Calculated properties

crystal; symmetry; theory; root-mean-square displacement of O along one axis at 298 K by HSE06 [Å]; mean frequency of O's phonons by HSE06 [cm⁻¹]
monoclinic NaGaGe₂O₆; C2/c; harmonic phonons in HSE06 (as a correction to r²SCAN's); 0.091; 483